Calculated properties

formula; method; remark; result
orthorhombic BaTiO₃(100)/InSe(0001) (P-6m2); r²SCAN+rVV10 with HSE06 band edges; -; "hole barrier from BaTiO₃ into InSe -1.67 eV; electron barrier from InSe into BaTiO₃ 0.746 eV"
CdGeAs₂(110)/La₂Si₂O₇(001); r²SCAN+rVV10 with HSE06 band edges; -; "hole barrier from CdGeAs₂ into La₂Si₂O₇ 3.33 eV; electron barrier from La₂Si₂O₇ into CdGeAs₂ -3.17 eV"
P4/nmm CaHCl(001) on Pnma NdGaO3(001); r²SCAN+rVV10 with HSE06 band edges; 4f levels left out; "hole barrier from CaHCl into NdGaO₃ 1.15 eV; electron barrier from NdGaO₃ into CaHCl 0.40 eV"
I-42d ZnSnP2(100) on F-43m BeTe(100), fit 2; r²SCAN+rVV10 with HSE06 band edges; not checked against measurements; "hole barrier from ZnSnP₂ into BeTe 0.30 eV; electron barrier from BeTe into ZnSnP₂ -0.36 eV"
Fm-3m PrN(100) on Fm-3m LiCl(100), fit 2; r²SCAN+rVV10 with HSE06 band edges; 4f levels left out; "hole barrier from PrN into LiCl 4.44 eV; electron barrier from LiCl into PrN -3.04 eV"
SmSI(0001)/GaAs(111)A, fit 3; r²SCAN+rVV10 with HSE06 band edges; 4f levels left out; "hole barrier from SmSI into GaAs -2.32 eV; electron barrier from GaAs into SmSI -0.453 eV"
LaOF(100)/monoclinic Ga₂O₃(100), fit 2; r²SCAN+rVV10 with HSE06 band edges; -; "hole barrier from LaOF into Ga₂O₃ 0.688 eV; electron barrier from Ga₂O₃ into LaOF 2.91 eV"
LiBr(100)/NaErS₂(10-14), fit 2; r²SCAN+rVV10 with HSE06 band edges; 4f levels left out; "hole barrier from LiBr into NaErS₂ -1.16 eV; electron barrier from NaErS₂ into LiBr 1.84 eV"
F-43m AlSb(100) on I-42d CdSnAs2(100), fit 3; r²SCAN+rVV10 with HSE06 band edges; not checked against measurements; "hole barrier from AlSb into CdSnAs₂ 0.07 eV; electron barrier from CdSnAs₂ into AlSb 1.44 eV"
SrTiO₃(110)/Gd₂O₃(110); r²SCAN+rVV10 with HSE06 band edges; 4f levels left out; "hole barrier from SrTiO₃ into Gd₂O₃ 0.100 eV; electron barrier from Gd₂O₃ into SrTiO₃ -1.96 eV"
CuAlSe₂(110)/cubic ZnS(110); r²SCAN+rVV10 with dielectric-dependent hybrid r²SCAN band edges; -; hole barrier from CuAlSe₂ into ZnS 1.35 eV
ScF₃(110)/hexagonal MoS₂(0001); r²SCAN+rVV10 with HSE06 band edges; -; "hole barrier from ScF₃ into MoS₂ -6.90 eV; electron barrier from MoS₂ into ScF₃ 0.451 eV"
GaSe(0001) (P6₃/mmc)/GeSe(100); r²SCAN+rVV10 with HSE06 band edges; -; "hole barrier from GaSe into GeSe -0.610 eV; electron barrier from GeSe into GaSe -0.148 eV"
CaSnF₆(01-12)/ferroelectric orthorhombic HfO₂(210); r²SCAN+rVV10 with HSE06 band edges; -; "hole barrier from CaSnF₆ into HfO₂ -3.34 eV; electron barrier from HfO₂ into CaSnF₆ -1.41 eV"
IrP₃(100)/BaTe₃(001); r²SCAN+rVV10 with HSE06 band edges; -; "hole barrier from IrP₃ into BaTe₃ 1.52 eV; electron barrier from BaTe₃ into IrP₃ 0.833 eV"
Bi₄Ge₃O₁₂(110)/Rb₂S(110); r²SCAN+rVV10 with HSE06 band edges; -; "hole barrier from Bi₄Ge₃O₁₂ into Rb₂S -1.38 eV; electron barrier from Rb₂S into Bi₄Ge₃O₁₂ 0.239 eV"